DFT results

We ran r2SCAN+D4 on Ba₄TeSe₃ (R3̄m) and found that its cell volume (hexagonal axes) is 913.7 Å³ and its number of formula units Z is 3. We ran SevenNet-0+D3(BJ) (machine-learned potential) on SrZnAl2O5 (C2) and found that its cell volume (18 atoms) is 220.7 Å³. We ran PET-OMat-S (machine-learned potential) on CoCuAl₂ (Pmc2₁) and found that its cell volume is 101.7 Å³ and its number of formula units Z is 2. We ran r2SCAN on La₃Ni₂Au₂ (P1̄) and found that its cell volume is 167.7 Å³ and its number of formula units Z is 1. When Cs₃RbH₄ (Pm3̄m) is calculated with PBEsol, the cell volume is 237.9 Å³ and the number of atoms in the cell is 8. We ran r2SCAN on Sr₄Zr₃N₅ (R3̄m) and found that its cell volume (hexagonal axes) is 654.8 Å³ and its number of atoms in the cell is 36. When potassium metagallate (I4̄2d) is calculated with r2SCAN+rVV10, the cell volume is 236.6 Å³, the number of formula units Z is 4 and the volume per atom is 14.79 Å³. We ran PBEsol on InGa₂AlAs₄ (Pm) and found that its cell volume is 192.1 Å³ and its number of formula units Z is 1. We ran vdW-DF2 on spinel silicon nitride and found that its cell volume (56 atoms) is 489.4 Å³. When Ge₄S₃Se₄Te (P3m1) is calculated with r2SCAN+D3(BJ), the cell volume is 266.8 Å³, the number of formula units Z is 1 and the volume per atom is 22.24 Å³. We ran r2SCAN+SOC on RuAuSn₄ (P4/mmm) and found that its cell volume (Z = 1) is 136.3 Å³ and its volume per atom is 22.71 Å³. When SrSnZr₂O₆ (P4/mmm) is calculated with PBE+U, the cell volume is 145.4 Å³ and the number of formula units Z is 1.